DFT-PBEsol run on hcp nickel finished: wavenumber of the lowest-lying optical phonon at the Brillouin zone centre (negative if imaginary) = 142.2 cm⁻¹
r2SCAN+U run on Mg3Fe3(PO4)4 [P1] finished: magnetic moment = 0.2 Bohr magnetons per atom
r2SCAN + spin-orbit coupling run on Ba6TeSe3S2 [C2/m] finished: Seebeck coefficient along the maximum-conductivity direction at zero doping and T = 900 K = -227 uV/K, thermopower S at 900 K (undoped, direction of second-highest electrical conductivity) = -414 uV/K, intrinsic Seebeck coefficient along the least conductive principal axis at 900 K = -974 uV/K
r2SCAN with HSE06 band edges run on 3C-SiC [F-43m], interstitial Zn, in the growth that favours it most (remark: further charges may be stable) finished: formation energy at the VBM for charge state +2 = 3.23 eV, formation energy at the VBM for charge state +1 = 5.28 eV, formation energy at the VBM for charge state 0 = 7.47 eV
DFT (r2SCAN) run on Ti4C2SbAs [P-6m2] finished: heat of formation = -0.9 eV per atom
DFT (r2SCAN) run on Ir2Al9 [P21/c] finished: bare intraband plasma frequency ħω_p = 3.13 eV, smallest principal value of unscreened ħω_p = 2.43 eV, lowest plasmon energy = 18.31 eV, opaque-surface solar absorptance α_sol = 43 %, daylight transmittance of a 10 nm film = 17 %, spectral width of the hyperbolic regime = 0.00 eV
r2SCAN and r2SCAN+rVV10 run on ZnAl4S7 [Pmn21] finished: static dielectric constant = 6
r2SCAN+rVV10 run on WSe2 (tungsten diselenide) [C2/m] finished: Re(ε) at 633 nm = 9.1, imaginary dielectric function ε2(633 nm) = 5.9